{"formula": "CaGa2As2", "sg": "R-3m, #166", "case": "Si_As defect", "xc": "hybrid DFT (HSE06)", "(0/−1) thermodynamic transition level above the valence band edge [eV]": 0.00, "(0/−1) thermodynamic transition level below the conduction band edge [eV]": 0.40}